{"formula": "rubidium potassium oxide (RbKO)", "sg": "R-3m", "xc": "r2SCAN+rVV10", "formation energy from the elements [eV atom⁻¹]": -1.2}
{"formula": "rubidium palladium arsenide (Rb2PdAs2)", "sg": "Cmcm", "case": "temperature: 300", "xc": "Boltzmann equation in PET-OMAD, on a structure that the potential relaxed and DFT didn't", "average lattice thermal conductivity at room temperature from the Boltzmann transport equation with a machine-learned potential [W/m-K]": 0.54, "lattice thermal conductivity along the most conductive direction at room temperature from the Boltzmann transport equation with a machine-learned potential [W/m-K]": 0.72, "smallest eigenvalue of κ_lat (ML potential, phonon BTE, T = 300 K) [W/m-K]": 0.41, "κL anisotropy (max/min) at room temperature from the phonon BTE with an ML potential": 1.73, "average lattice thermal conductivity without isotope scattering at room temperature from the Boltzmann transport equation with a machine-learned interatomic potential [W/m-K]": 0.54, "mean ratio of phonon linewidth to phonon frequency at room temperature from the Boltzmann equation with MLIP force constants [%]": 4.8}